First-principles data

Sc2O2Se [P-3m1, #164], under uniaxial strain of -1% in the [0001] direction
functional: rVV10
min. optical phonon freq. at Γ (imag. as negative): 144.1 cm^-1

Sc2TeO6 [P42/mnm, #136], F incorporated on the O sublattice (F_O), 4f position, fractional coordinates 0.29, 0.29, 0
functional: r2SCAN with HSE06 band edges
PL band width W(300 K) for hole capture by the -1 state: 0.70 eV

La6Sb5P [C2/m, #12]
functional: HSE06
calculated band gap with SOC: 0.00 eV

TiNbRh2Pt2Zn2 [C222, #21]
functional: r²SCAN
min. optical phonon freq. at Γ (imag. as negative): 88.92 cm^-1

Cr2Rh3Ir3 [Pmmm]
functional: r²SCAN
volume per atom: 13.6 Å^3/atom

Zr3N4 [Cmcm, #63], spin-restricted
functional: r²SCAN
mass per unit volume: 6.38 g/cm³
E_coh: 6.95 eV atom⁻¹
expt.: Zr3N4 (cubic (c-Zr3N4), I-43d): density = 7.15 g/cm³

Zr10Al6O [P-31m, #162]
functional: r²SCAN
electronic DOS at the Fermi energy: 0.83 per eV per atom

CsMnOSe [P4/nmm, #129]
functional: r2SCAN+rVV10
remark: not the ground state; doubtful: it includes the strain energy of another functional's geometry
enthalpy of formation: -0.75 eV atom⁻¹

Rb2MnF4 [I4/mmm, #139]
functional: GGA-PBEsol
volume per atom: 17.7 Å^3/atom

ScNbSi2O8 [I-4m2]
functional: r²SCAN
α_e: 3.90
E_b (electron polaron): 349 meV
Frohlich coupling strength for holes: 3.53
hole-polaron binding energy E_b: 314 meV
⟨ħω_LO⟩: 85 meV

KCu4AsS4 [P21, #4], Se incorporated on the As sublattice (Se_As), growth conditions most conducive to defect formation
functional: r2SCAN with HSE06 band edges
remark: further charges may be stable
formation energy with the Fermi level at midgap: 1.80 eV

CuP4O11 [P-1, #2]
functional: r2SCAN shifted to the HSE06 gap
long-wavelength limit of the optical refractive index n_∞: 1.56
high-frequency dielectric constant ε_∞: 2.44
index of refraction n for 589 nm light: 1.57
long-wavelength Δn: 0.031
optical birefringence at 589 nm: 0.035
Abbe number V_d: 82